Simulation summary

When BiInIr2Nb2 (I-42d, tetragonal) is calculated with r2SCAN shifted to the HSE06 gap, the calculated onset energy in excess of the band gap Eg is 0.42 eV, the direct absorption edge (α = 10 μm⁻¹) is 1.91 eV, the direct optical absorption coefficient α at λ = 589 nm is 28 per μm and the maximum theoretical PV efficiency for a 0.5-micrometer-thick absorber (direct absorption only) is 22.6 %. We ran DFT (r2SCAN) on ZnNi2Ba3 (Pnma, orthorhombic) and found that its volume per atom is 30.9 Å^3/atom. When CeSrI4 (C2/c, monoclinic) is calculated with r2SCAN+U, the maximum spin moment within an atomic sphere is 1.39 μB. When TiP-type HfAs is calculated with DFT (r2SCAN), the ε″ (interband, 3 eV) is 9.0 and the ε″ (interband, 5 eV) is 11. We ran DFT (r2SCAN) on Al6Mn6Ti (Imm2, orthorhombic) and found that its volume per atom is 14.7 Å^3/atom. We ran hybrid DFT (HSE06) on C14H7Cl2FN2O3 (P-1, triclinic) and found that its calculated band-gap energy is 3.20 eV. We ran DFT (r2SCAN) on MoTe2O7 (P21/c, monoclinic) (absolute temperature 300 K) and found that its heat-carrier mean free path (median) is 18 nm, its median phonon group velocity (heat-carrying modes) is 1.9 km/s and its median phonon scattering time for heat-carrying modes is 8.6 ps. When SrPbBi4O8 (Cm) (on the lattice of BaSrBi4O8) is calculated with RS-DDH, the calculated band-gap energy is 3.41 eV. When brown phase CuNd2BaO5 is calculated with DFT (r2SCAN), the vibrational Helmholtz free energy at 50 K is 50 meV atom⁻¹, the vibrational Helmholtz free energy at 100 K is 47 meV atom⁻¹, the vibrational Helmholtz free energy at 200 K is 34 meV atom⁻¹, the vibrational Helmholtz free energy at 298 K is 12 meV atom⁻¹, the vibrational Helmholtz free energy at 600 K is -95 meV atom⁻¹ and the vibrational Helmholtz free energy at 1000 K is -294 meV atom⁻¹. When Mn6RuPt (P4/mmm) is calculated with r2SCAN + SOC, the orbital moment of Ru for a-axis magnetisation is 0.010 μB. When Li2SrBr4 (C2/m) is calculated with r2SCAN+rVV10, the shear modulus is 5 GPa and the modulus of elasticity in tension is 14 GPa. When AgSbOS (Pbcm, orthorhombic) is calculated with DFT (r2SCAN), the E_form is -0.67 eV per atom. We ran r2SCAN+rVV10 on a-Hf17.8Si13.1La4.6O56.1N8.4 (remark: a learned potential made the glass) and found that its mass density is 6.566 g/cm³, its modulus of elasticity in tension is 112.147 GPa, its mean cationic coordination number ⟨CN⟩ is 5.476, its mean bond length ⟨d⟩ is 2.060 angstrom and its per-atom formation energy is -3.167 eV per atom. When P-3m1 Ac2O3(0001) on F-43m ZnSe(111)B, fit 2 is calculated with r2SCAN+rVV10, the work of separation per unit area is 0.854 J/m2, the shortest interfacial contact distance is 1.87 angstrom and the potential step due to the interface dipole is -0.455 eV. We ran DFT (r2SCAN) on AlPd3Sc4 (P4/mmm, tetragonal) and found that its ε″ (interband, 3 eV) is 6.6 and its ε″ (interband, 5 eV) is 12. When ScAuBaTe3 (P21/m, monoclinic) is calculated with r2SCAN+rVV10, the bulk/shear modulus ratio is 2.32, the longitudinal wave velocity is 2.97 km/s, the shear wave velocity is 1.55 km/s, the Debye velocity is 1.74 km/s, the Debye temperature (ΘD) is 165 K and the minimal lattice thermal conductivity (k_min) is 0.35 W/(m·K). When ZrNaCs2I6 (C2/m, monoclinic) is calculated with r2SCAN+rVV10, the volume per atom is 42.5 Å^3/atom. We ran DFT (PBEsol) on Mn3GaVSe8 (R3m) (+0.5% biaxial strain in the (0001) plane) (remark: doubtful) and found that its calculated band-gap energy is 0.00 eV. We ran DFT (r2SCAN) on Ti4GeSi (P4/mcc, tetragonal) and found that its C_abs/V of a small sphere in water (400–700 nm) is 15 μm²/μm³ and its C_abs/V of a small sphere in water (700–1350 nm) is 5.1 μm²/μm³. When AcAlIrO6 (P312) is calculated with DFT (r2SCAN), the E_above_hull is 1 meV atom⁻¹, the cohesive energy is 5.80 eV per atom, the ρ is 7.47 g/cm³ and the heat of formation with spin-orbit effects included is -2.336 eV per atom. We ran hybrid DFT (HSE06) on ZrBi2O4F2 (I4/mmm, tetragonal) and found that its volume per atom is 13.2 Å^3/atom. When a (100) slab of ZnPt3Ni2 (P4/mmm, tetragonal) (terminated by Ni2Zn over 3 Pt) is calculated with DFT (r2SCAN), the work function is 4.07 eV. We ran perturbation theory (r2SCAN) on wurtzite CdTe (P63mc, hexagonal) (temperature: 900, bands: hse06, carriers: electrons, doping: 19) and found that its ε∞ (AMSET input) is 7.3. When ZnRhRuY2 (Imm2, orthorhombic) is calculated with DFT (r2SCAN), the mean interband ε″ (800–2500 nm) is 37. We ran r2SCAN+rVV10 on C4H12O6P2 (P-1, triclinic) and found that its effective mass of electrons is 1.10 m0. We ran DFT (r2SCAN) on Co16Ta6Ge7 (Fm-3m, cubic) and found that its ρ is 11.61 g/cm³, its decomposition energy (negative if stable) is 94 meV atom⁻¹, its cohesive energy is 5.40 eV per atom and its DOS at EF is 0.54 per eV per atom. We ran DFT (r2SCAN) on Cd2Sc3InO8 (R-3m) (-2.4% biaxial strain in the (0001) plane) and found that its calculated band-gap energy is 3.04 eV. We ran r2SCAN+U on U3PaCs4O12 (Im-3m, cubic) and found that its E_above_hull is 1 meV atom⁻¹ and its ρ is 8.13 g/cm³. We ran r2SCAN+rVV10 on CuLaCa2Se4 (Cmcm, orthorhombic) and found that its elastic stiffness constant C44 is 24.8 GPa, its elastic stiffness constant C55 is 30.7 GPa and its elastic stiffness constant C66 is 46.5 GPa. We ran rev-vdW-DF2 on SnClI (Pnma, orthorhombic) (-1% uniaxial deformation along [010]) and found that its strain energy per atom is 0.246 meV atom⁻¹ and its uniaxial stress (tension positive) is -0.256 GPa. When ZnSnO3 (Amm2) is calculated with rigid-ion Morse (force field), the lowest q = 0 optical phonon frequency ν_opt (minus sign if imaginary) is -56.90 cm⁻¹. We ran r2SCAN+rVV10 on La3Tl (Pm-3m) and found that its incompressibility is 40 GPa.